DFT results

* La2Ru2Al (space group Cmce, #64): r²SCAN abs(CQ) for Ru 180 MHz, highest NQR transition frequency for Ru 51.4 MHz, electric field gradient Vzz at Al -4.42 ×10²¹ V/m², (Vxx − Vyy)/Vzz at the Al site 0.92, abs(CQ) for Al 15.7 MHz, highest NQR transition frequency for Al 4.20 MHz
* LaPd4Au2 (space group I4/mmm, #139): r²SCAN abs(CQ) for Pd 167 MHz, highest NQR transition frequency for Pd 48.8 MHz
* Ba2CaF6 (space group Immm, #71): r²SCAN abs(CQ) for Ca 1.15 MHz, highest NQR transition frequency for Ca 0.245 MHz
* CsCoNpSe3 (space group Cmcm, #63): r2SCAN+rVV10 abs(CQ) for Co 25.5 MHz, highest NQR transition frequency for Co 5.25 MHz
* BaGeTe2 (space group C2/c, #15): r2SCAN+rVV10 abs(CQ) for Ge 37.7 MHz, highest NQR transition frequency for Ge 6.28 MHz, electric field gradient Vzz at Te 26.8 ×10²¹ V/m², (Vxx − Vyy)/Vzz at the Te site 0.88
* VCoRhGe (space group I-4m2, #119): r²SCAN abs(CQ) for Ge 22.5 MHz, highest NQR transition frequency for Ge 3.76 MHz
* CsNaBa2Cl6 (space group R3, #146): r2SCAN+rVV10 abs(CQ) for Na 0.048 MHz, highest NQR transition frequency for Na 0.024 MHz
* Cu2AlSe2S (space group Cc, #9): r²SCAN abs(CQ) for S 5.80 MHz, highest NQR transition frequency for S 3.32 MHz
* MgHfTa (space group Cmme, #67): r²SCAN abs(CQ) for Hf 1063 MHz, highest NQR transition frequency for Hf 223 MHz, electric field gradient Vzz at Ta -12.6 ×10²¹ V/m², (Vxx − Vyy)/Vzz at the Ta site 0.73, abs(CQ) for Ta 970 MHz, highest NQR transition frequency for Ta 196 MHz
* monoclinic Rb2KYF6: r²SCAN abs(CQ) for K 0.886 MHz, highest NQR transition frequency for K 0.466 MHz, electric field gradient Vzz at Y 1.22 ×10²¹ V/m², (Vxx − Vyy)/Vzz at the Y site 0.41
* Ca2ZnHfS5 (space group Cmc21): r²SCAN abs(CQ) for Hf 745 MHz, highest NQR transition frequency for Hf 154 MHz
* Ca2Ag3Zn4Al (space group P-4m2, #115): r²SCAN abs(CQ) for Al 3.85 MHz, highest NQR transition frequency for Al 1.15 MHz